DFT results

Pd3Cu2As (Cmmm, #65)
functional: DFT (r2SCAN)
permittivity at 633 nm (ε1): -8.6
permittivity at 633 nm (ε2): 20

Y2SbTe (R3m)
functional: r²SCAN+rVV10
permittivity at 633 nm (ε1): 6.3
permittivity at 633 nm (ε2): 5.9